First-principles data

According to r²SCAN, CoCu(10-11) (R-3m) (6.4 Å slab) has a density of states within about 0.2 eV of the Fermi level of 0.684 states/eV per atom, a spin polarisation near the Fermi level of -53.55 % and a largest spin moment on one atom of 1.997 μB. According to HSE, AgSn2 (Pnnm) has a density of states within about 0.2 eV of the Fermi level of 0.338 states/eV per atom.